Calculated properties

[r²SCAN] Ni-Au compound Ni2Au in P-3m1, #164 (remark: another spin order may be lower): net magnetic moment = 1.37 μB/formula unit
[AM05] nickelous sulfate (NiSO4) in Cmcm, #63 (remark: in its own antiferromagnetic order): net magnetic moment = 0.00 μB/formula unit
[r2SCAN+rVV10] yttrium monocarbide (YC) in Pccn, #56: net magnetic moment = 0.00 μB/formula unit
[r2SCANh] BaAg2GeS4 in I-42m: net magnetic moment = 0.00 μB/formula unit
[r2SCAN+rVV10] Mg3Li2Rb2H2F8 in I4/mmm, #139: net magnetic moment = 0.00 μB/formula unit
[r²SCAN] W2SnTi2PbO12 in Pc, #7: net magnetic moment = 0.00 μB/formula unit
[r²SCAN] ThLa3CN3 in Pm-3m, #221: net magnetic moment = 0.00 μB/formula unit
[rev-vdW-DF2] Na2ReI6 in R-3 (remark: another spin order may be lower): net magnetic moment = 3.00 μB/formula unit